BeGaPSe (R3m, no. 160) by AFQMC on cohesion (with the RPA's size correction) => cohesive energy from auxiliary-field quantum Monte Carlo 3.885 eV per atom, ratio of the correlation contribution to the total cohesive energy 38 %